Calculated properties

According to r²SCAN, ZnAu2La2 (P4/mbm, tetragonal) has a states at the Fermi level of 0.81 per eV per atom.
According to r²SCAN, Ca3Al3TaSi2O14 (P321) (at 300 K) has a frequency below which heat is carried in 100 nm grains (50%) of 132 cm-1 and a frequency below which heat is carried in 100 nm grains (90%) of 488 cm-1.
At the HSE06 level, KCsTe5 (Cm, monoclinic) shows a calculated band gap of 0.88 eV.
According to GGA-PBEsol, a neutral iron-on-platinum antisite defect (Fe_Pt) in NiPt2Fe9 (P4/mmm, tetragonal) (vs. pure elements, 48 atoms/cell) has a formation energy of 0.95 eV.
At the r²SCAN level, MnScGe(11-20) surface (P-62m, hexagonal) shows a surface energy of 1.54 J/m2.
At the r2SCAN with HSE06 band edges level, a native cesium interstitial (Cs_i) in Cs2UO9P2 (Pmmn, orthorhombic) (at the chemical potential limit most favorable to the defect) (remark: further charges may be stable) shows a formation energy with Fermi level in mid gap of 0.89 eV.
At the r2SCAN with HSE06 band edges level, vanadium on the molybdenum site in MoRb2O2F4 (Ama2, orthorhombic) shows a transition level below conduction band (+1/0) of 3.35 eV, a transition level above valence band (0/-1) of 2.37 eV and a transition level below conduction band (0/-1) of 2.74 eV.
At the GGA-PBEsol level, Mn4FeNi5 (C2/m) shows a lattice constant a of 11.90 Å, a lattice constant b of 4.084 Å and a lattice constant c of 4.950 Å.
According to r²SCAN, AlPt3Sr2Si4 (P-4m2, tetragonal) has a colour CIELAB (L*) of 75, a colour CIELAB (a*) of 6, a colour CIELAB (b*) of 10 and a colour CIELAB (C*) of 11.
At the HSE06 level, ZnAg2Ba2O2Se2 (Cmce, orthorhombic) shows a calculated least direct gap of 2.02 eV and a calculated band gap with spin-orbit coupling of 1.93 eV.
According to r2SCAN+U, PbPuF6 (R-3m) has an electrons per atom (filled shells, Pb 6s) of 1.9, a band centre from the valence band top (filled shells, Pb 6s) of -4.95 eV, an electrons per atom (filled shells, Pb 6p) of 0.6, a band centre from the valence band top (filled shells, Pb 6p) of -4.39 eV, an electrons per atom (filled shells, Pu 6d) of 1.1 and a band centre from the valence band top (filled shells, Pu 6d) of -3.97 eV.
According to r²SCAN, Ag5Cu3 (P4mm, tetragonal) has a states at the Fermi level per eV per atom of its element (Cu 3d) of 0.086 and a states at the Fermi level per eV per atom of its element (Ag 4d) of 0.042.
According to r2SCAN with HSE06 band edges, largely disordered MoTl/a-ZrO2, interfacial oxygen 7 nm⁻² (remark: a learned potential made the glass; doubtful) has a hole barrier of 3.153 eV.
According to r²SCAN, PuSi2 (P6/mmm, hexagonal) has a states at Fermi level with spin-orbit coupling of 0.52 per eV per atom.
At the r²SCAN level, Hg2AgPd5 (P4/mmm, tetragonal) shows a formation energy of -0.17 eV/atom.
At the HSE06+D3 level, KBNH5 (P2_1/c, monoclinic) shows a calculated least direct gap of 5.47 eV and a density of 1.30 g/cm³.